At the DFT-PBEsol level, Cd$_{2}$SnS$_{3}$ [Immm, no. 71] shows a compression modulus of 73 GPa.
According to PBEsol+DMFT at 600 K with a fixed double counting, MnFe$_{3}$B$_{2}$ [Pmmn, no. 59] has a DMFT magnetic-ion character of the band-edge states (lesser of the two edge values, 0 if there is no gap or a broad band defines it) of 0.00 %.
According to rev-vdW-DF2, HfSn$_{3}$S$_{4}$Se$_{2}$Te$_{2}$ [Cm, no. 8] (-0.8% biaxial strain in the (001) plane) has an average DOS within approximately ±0.4 eV of the Fermi level of 0.279 states/eV per atom, an E$_{strain}$ of 0.705 meV/atom and an average in-plane stress (tensile positive) of -0.485 GPa.
According to DFT (r2SCAN), V$_{2}$CrPd$_{9}$ [P4/mmm, no. 123] has a highest spin moment in any atom-centred sphere of 3.50 μ_B.
According to r2SCAN+U, the (010) face of Ni(VO)$_{2}$(PO$_{4}$)$_{2}$ [P2$_{1}$/c, no. 14] (O-terminated, with V beneath and, on the other side, P-terminated, with NiO$_{4}$ beneath) has a mean surface energy γ of 1.33 J m-2 and an azimuthally averaged mean surface stress (tensile > 0) of 0.8 N/m.
At the evGW0@r2SCAN level, Cu2ZnSiSe4 [Pmn21] shows a calculated widest band gap in the vicinity of the Fermi level of 1.243 eV and a calculated electronic gap between occupied and empty levels of 1.243 eV. In the lab, it shows a band gap of 2.2 eV (orthorhombic, wurtzite-derived).
According to hybrid DFT (HSE06), Sb on Si's site next to a vacancy of Ge in zinc-blende SiGe [F-43m] (an ordered alloy) (remark: Sb_Si–v_Ge(-1) can rearrange into a lower defect; Sb_Si–v_Ge can rearrange into a lower defect; v_Ge(-1) can rearrange into a lower defect) has an E$_{bind}$ (Fermi level in the middle of the gap, energy released on pairing) of 1.63 eV.
At the DFT (r2SCAN) level, PdCo$_{8}$ [I4/mmm, no. 139] (+2% biaxial strain in the (001) plane) shows a lattice parameter a of 7.739 Å, a lattice parameter c of 3.459 Å, a calculated density of 9.265 g cm⁻³, an average nearest-neighbor distance of 2.459 Å, a minimum first-shell distance around Pd of 2.565 Å and a largest Pd–ligand distance in the first coordination shell of 2.613 Å.